formula; space group; theory; result
SrPt(BO₃)₂; R3̄; a photodiode's simulation (drift-diffusion, with HSE06's gap and AMSET on r2SCAN's bands); "bandwidth (BW) as a photodiode 0.19 GHz; bandwidth-efficiency product (BEP) 0.19 GHz; photodiode saturation current density 10.1 A/cm²; quantum efficiency η at λ = 248 nm 100 %"
Ca₂ZrPbO₆; C2/m; HSE06 hybrid DFT; V/N 13.4 Å3/atom